TiTaGeC (P-6m2)
functional: r2SCAN
stiffness coefficient c11: 243 GPa
stiffness coefficient c12: 157 GPa
stiffness coefficient c13: 159 GPa
stiffness coefficient c33: 293 GPa
stiffness coefficient c44: 143 GPa

NbPd14Ag (P4/mmm)
functional: r2SCAN
average net Bader charge per Nb atom: 1.59 e
average net Bader charge per Pd atom: -0.12 e
average net Bader charge per Ag atom: 0.16 e

La₂CoRuO₆ (P2₁/c)
functional: r2SCAN+U
net magnetization: 0.0 μB/atom

tetragonal Ca₄As₂O(001) covered by tetragonal NbP(001)
functional: r2SCAN+rVV10 with HSE06 band edges
remark: this method failed a lab check: a barrier's change between two metals on one substrate
Schottky barrier Φn: -0.160 eV
Schottky barrier Φp: 2.02 eV